Calculated properties

Formula  Symmetry  Theory  Result
rock-salt MgS  -  MACE-MPA-0 (a learned potential that was trained on PBE), at its own relaxed structure and not DFT's  volume of the unit cell 141.8 Å³; number of atoms in the cell 8
TiCo3CuAl  Amm2  r²SCAN  volume of the unit cell 147.1 Å³; number of formula units Z 2
K₆CaCl₈  Fm-3m  r2SCAN+rVV10  volume of the unit cell (60 atoms) 1908 Å³
low-temperature orthorhombic La₂NiO₄  -  r²SCAN  volume of the unit cell 381.3 Å³; number of atoms in the cell 28
Sc₃CoB₂C₂  Imm2  PBEsol  volume of the unit cell (16 atoms) 186.3 Å³
B1 SrO  -  RPBE  volume of the unit cell 145.3 Å³; number of formula units Z 4
CsCl-type H₄NF  -  r²SCAN  volume of the unit cell (Z = 1) 34.25 Å³; volume per atom 5.708 Å³
Pt₂NiAgCo₈  P2/m  MACE-MPA-0 (machine-learned potential)  volume of the unit cell 149.4 Å³; number of atoms in the cell 12
hexagonal Ge2Bi2Te5  P-3m1  r2SCAN+rVV10  volume of the unit cell (9 atoms) 280.2 Å³; volume per atom 31.14 Å³
Rb₂GaAlO₄  I-4  PET-MAD-S 1.6 (machine-learned potential)  volume of the unit cell 253.7 Å³; number of formula units Z 2; volume per atom 15.86 Å³
Cu₃AgGa₂Al₂Te₈  C2  PET-OMAD-S (machine-learned potential)  volume of the unit cell (32 atoms) 887.0 Å³
B₅P₃AsSb  R3m  HSE06  volume of the unit cell (hexagonal axes) 395.6 Å³; number of atoms in the cell 30